Crystal  Symmetry  Functional  Result
hexagonal SrScGeH  P-6m2, hexagonal  r²SCAN  cell volume 84.00 Å³; number of atoms in the cell 4
trigonal Ta2TiSi2C5  P3m1, trigonal  HSE  unit-cell volume (Z = 1) 123.0 Å³
Cu3VSSe3  R3m  GGA-PBEsol  unit cell volume (hexagonal axes, Z = 3) 488.4 Å³
orthorhombic LaCu6Al5  Fddd, orthorhombic  r²SCAN  cell volume V 1420 Å³; number of atoms in the cell 96
W2O3N2  P2/c  r²SCAN  unit cell volume 186.9 Å³; number of atoms in the cell 14
tetragonal AlGaP2  P-4m2, tetragonal  GGA-PBEsol  cell volume V 243.4 Å³; number of formula units Z 3
L10 VRh  -  r²SCAN  unit cell volume 26.79 Å³; number of formula units Z 1
orthorhombic RbKNiP2  Cmcm, orthorhombic  r²SCAN  unit cell volume 503.8 Å³; number of atoms in the cell 20
hexagonal YPtGe  P63mc, hexagonal  rev-vdW-DF2  conventional cell volume 119.4 Å³; number of atoms in the cell 6
monoclinic Ta3SnO8  P2, monoclinic  PET-OMat-S (machine-learned potential)  cell volume 156.5 Å³; number of atoms in the cell 12; volume per atom 13.04 Å³
moganite (silicon(IV) oxide)  C2/c, monoclinic  r²SCAN  volume of the conventional unit cell 455.5 Å³; number of formula units Z 12; volume per atom 12.65 Å³
tetragonal Zr5In2Sn  I4/mmm, tetragonal  SevenNet-l3i5 (machine-learned potential)  unit cell volume 358.4 Å³; number of formula units Z 2
monoclinic strontium magnesium tetrafluoride (SrMgF4)  P21, monoclinic  r2SCAN0  conventional cell volume 936.0 Å³; number of atoms in the cell 72
cubic Ba3MgSe4  Pm-3m, cubic  vdW-DF3-opt1  unit cell volume 262.3 Å³; number of formula units Z 1
hexagonal GaInO3  P63/mmc, hexagonal  GGA-PBE  unit cell volume (10 atoms) 119.7 Å³
tetragonal Sr2LaTaO6  P4/mmm, tetragonal  r²SCAN  cell volume (Z = 1) 161.6 Å³
rhombohedral BiSbSe2Te  R-3m, rhombohedral  PET-OMat-S+D3(BJ) (machine-learned potential)  unit-cell volume (hexagonal axes) 875.1 Å³; number of atoms in the cell 30
monoclinic Li2Ti7Cr2O19  C2/m, monoclinic  PBE+U  volume of the unit cell 705.0 Å³; number of formula units Z 2
rhombohedral CsRb2Au3As2  R-3m, rhombohedral  r²SCAN  unit cell volume (hexagonal axes) 748.1 Å³; number of formula units Z 3
tetragonal Y2PdAg  P4/mmm, tetragonal  r²SCAN  unit-cell volume 90.46 Å³; number of atoms in the cell 4; volume per atom 22.62 Å³
monoclinic copper difluoride  -  optB88-vdW  unit cell volume (Z = 2) 71.10 Å³
hexagonal Nb6FeSb2  P-62m, hexagonal  r2SCAN-L  cell volume V (Z = 1) 164.0 Å³
orthorhombic La2AuAl3  Fmmm, orthorhombic  r²SCAN  cell volume (Z = 8) 1194 Å³
orthorhombic K2Mn3CuP3  Ama2, orthorhombic  r²SCAN  conventional cell volume (36 atoms) 714.6 Å³
cotunnite PbCl2  Pnma  r²SCAN  volume of the conventional unit cell 325.7 Å³; number of atoms in the cell 12; volume per atom 27.14 Å³
Cs2AuP  Cmcm  GGA-PBEsol  unit cell volume 536.1 Å³; number of formula units Z 4
orthorhombic KUNbO6  Pbcm, orthorhombic  r²SCAN  cell volume (Z = 4) 750.6 Å³; volume per atom 20.85 Å³
alpha-trimagnesium diantimonide  -  r²SCAN  unit-cell volume 130.9 Å³; number of formula units Z 1
MgBeHg6S8  F-43m  HSE  cell volume 1526 Å³; number of formula units Z 4
trigonal SnSi5C6  P3m1, trigonal  r²SCAN  unit cell volume 134.8 Å³; number of formula units Z 1
monoclinic AgMgGaTe3  Cm, monoclinic  r²SCAN  volume of the unit cell 382.0 Å³; number of formula units Z 2; volume per atom 31.83 Å³
monoclinic BaSrCoN2  C2/m, monoclinic  r²SCAN  cell volume V (Z = 4) 394.6 Å³